Computed values

Compound	Symmetry	Method	Logarithmic volume derivative of the magnetic moment	Bulk modulus of elasticity [GPa]
tetragonal InTi2ScN	P4/mmm	r2SCAN meta-GGA	2.46	135